crystal & space group & system & theory & result \\
\hline
N$_{8}$O$_{6}$P$_{6}$Pb$_{3}$ & No. 147 & - & r2SCAN shifted to the HSE06 gap & RI (long-wavelength limit) 2.09; high-frequency dielectric constant 4.35; index of refraction at 589 nm 2.13; long-wavelength Δn 0.028; double refraction for 589 nm light 0.030; Abbe no. 33 \\
Co$_{2}$GaGe & No. 225 & - & PBEsol & electronic DOS in a window of about ±0.4 eV centered on the Fermi energy 0.543 states/eV per atom; spin polarization near the Fermi level 8.21 %; maximum local spin moment 0.615 Bohr magnetons \\
C$_{14}$H$_{4}$I$_{6}$N$_{4}$ & No. 2 & - & PET-MAD-S 1.6+D3(BJ) (machine-learned potential) & E$_{form}$ 0.1 eV atom⁻¹ \\
CrMo & No. 227 & in the unit cell of VMo & OFR2 & calculated bandgap energy 0.0 eV \\